Crystal  Symmetry  Theory  Remark  Result
zirconium orthosilicate  Cmmm, No. 65  LDA  -  unit cell volume (12 atoms) 120.6 Å³
Cs2F6GaNa  Fm-3m, No. 225  PBE+D3(BJ)  -  unit cell volume 670.2 Å³; number of formula units Z 4; volume per atom 16.75 Å³
Se6VZr3  R-3, No. 148  r2SCAN  -  unit cell volume (hexagonal axes, Z = 3) 687.9 Å³
BNi3Sc  Pm-3m, No. 221  r2SCAN  -  unit cell volume (5 atoms) 58.40 Å³
Al2Co4NbTi  P4/mmm, No. 123  PET-OMat-S (machine-learned potential)  -  unit cell volume (8 atoms) 102.8 Å³
NZr2  P42/mnm, No. 136  PET-OMAD-S (machine-learned potential)  -  unit cell volume 94.01 Å³; number of formula units Z 2
ordered Hf0.5Ti0.5O2  I41md, No. 109  PBE0  -  unit cell volume (24 atoms) 274.3 Å³; volume per atom 11.43 Å³
AlCr2Ru3  P4/mmm, No. 123  SevenNet-0 (machine-learned potential)  -  unit cell volume 79.65 Å³; number of formula units Z 1
CrSi6Ti2  C222, No. 21  PBEsol  -  unit cell volume 235.1 Å³; number of atoms in the cell 18; volume per atom 13.06 Å³
CrNiSb2  P63/mmc, No. 194  r2SCAN  not the ground state  unit cell volume (8 atoms) 158.9 Å³; volume per atom 19.87 Å³
AsIn3NP  P3m1, No. 156  PBE  -  unit cell volume (Z = 1) 142.6 Å³
TiTaSi3C5  P3m1  SevenNet-0 (machine-learned potential)  -  unit cell volume (Z = 1) 116.3 Å³; volume per atom 11.63 Å³
HgMgSe2  Cm, No. 8  r2SCAN  -  unit cell volume 445.2 Å³; number of formula units Z 4
Ca3SnPb2Te6  C2/m  r²SCANh+SOC  -  unit cell volume (24 atoms) 797.6 Å³
Nb2Ru3  I4/mmm  MACE-MPA-0 (machine-learned potential)  -  unit cell volume 159.3 Å³; number of formula units Z 2; volume per atom 15.93 Å³
K3SbS4  Cmc21  r²SCAN+rVV10  -  unit cell volume 908.2 Å³; number of formula units Z 4
HgBi2  P-3m1  r²SCAN+D4  -  unit cell volume (Z = 1) 98.28 Å³
SnTaZr  I4/mmm, No. 139  r2SCAN  -  unit cell volume (Z = 4) 253.9 Å³
FeMn2Pt9  P4/mmm, No. 123  PBE  -  unit cell volume 180.4 Å³; number of formula units Z 1
B3 magnesia  -  BLYP  -  unit cell volume 99.18 Å³; number of formula units Z 4
AlInO3  R32, No. 155  SevenNet-l3i5 (machine-learned potential)  -  unit cell volume (hexagonal axes, 30 atoms) 327.0 Å³; volume per atom 10.90 Å³
AsLa4SSe2  P2/m, No. 10  r²SCAN+rVV10  -  unit cell volume (8 atoms) 221.9 Å³
Ga2Te5  P-1  HSE06+D3  -  unit cell volume (7 atoms) 227.6 Å³; volume per atom 32.52 Å³
Br2Cl2MgTl2  I4/mmm, No. 139  PET-MAD-S 1.6 (machine-learned potential)  -  unit cell volume 413.0 Å³; number of formula units Z 2